First-principles data

With r2SCAN+rVV10, we obtain for CsLu3Cu2Te6 (No. 12) an average atomic basin volume of cesium from Bader analysis of 40.9 Å³, an average atomic basin volume of lutetium from Bader analysis of 15.4 Å³, an average atomic basin volume of copper from Bader analysis of 15.3 Å³ and an average atomic basin volume of tellurium from Bader analysis of 42.0 Å³.
With r2SCAN+U, we obtain for BaSmFe2O5 (No. 123) a modulus of elasticity in shear of 79.2 GPa, a Young's modulus E of 201 GPa, a ν of 0.27, a ρ of 6.75 g cm⁻³, an inverse volume compressibility of 141 GPa and an elastic anisotropy (universal index) of 0.53.
Calculations on Fr2CuCrS4 (No. 70) with r2SCAN+rVV10 yield a density of states at the Fermi energy including spin-orbit interaction of 0.49 per eV per atom.
With r2SCAN+U, we obtain for Ti3GeO7 (No. 11) (remark: has imaginary modes) a largest imaginary phonon frequency of -160 cm^-1, an ω_max of 980 cm^-1 and a highest zone-centre LO frequency of 959 cm^-1.
Calculations on Ca3Rh(CN)3 (No. 176) (300 K) with r2SCAN yield a phonon frequency below which 50% of the heat is carried for a grain size of 100 nm of 57 cm^-1 and a phonon frequency below which 90% of the heat is carried for a grain size of 100 nm of 179 cm^-1.
Calculations on Sr2Au4ZnGaIn2 (C222) with PBEsol (remark: without LO-TO splitting) yield an ω_max(Γ) of 171 cm^-1.
With r2SCAN, we obtain for Cr3NiB6 (No. 38) an average atomic basin volume of chromium from Bader analysis of 8.3 Å³, an average atomic basin volume of nickel from Bader analysis of 9.5 Å³ and an average atomic basin volume of boron from Bader analysis of 7.5 Å³.
Calculations on Ti5Fe4Ni (No. 123) with r2SCAN yield an elastic tensor component C11 of 230 GPa, an elastic tensor component C12 of 51.3 GPa, an elastic tensor component C13 of 75.9 GPa, an elastic tensor component C33 of 268 GPa, an elastic tensor component C44 of 70.6 GPa and an elastic tensor component C66 of 67.4 GPa.
Calculations on AgInBi (R3m) with LDA (remark: doubtful: it includes the strain energy of another functional's geometry) yield a formation energy from the elements of 0.15 eV atom⁻¹.
With r2SCAN+rVV10, we obtain for C15H13N5O (No. 2) an electron effective mass for density of states calculations of 10 m_0, an effective density of states in the conduction band at 300 K of 8.2e+20 cm⁻³, an energy separation between the two lowest conduction bands of 0.02 eV, a mh of 20 m_0, a hole density-of-states effective mass of 11 m_0 and an effective density of states for holes at T = 300 K of 8.6e+20 cm⁻³.
With r2SCAN, we obtain for La2PdAu3As4 (No. 115) a Vzz at the La nucleus of 0.71 ×10²¹ V/m², an EFG asymmetry parameter η at the La site of 0.34, a La NQCC (absolute value) of 3.55 MHz and a position of the highest-frequency peak in the lanthanum NQR spectrum of 0.753 MHz.
Calculations on Fr2Ga2As2O (No. 12) with BEEF-vdW yield a hole conductivity effective mass (directional harmonic mean) of 1.659 m_0.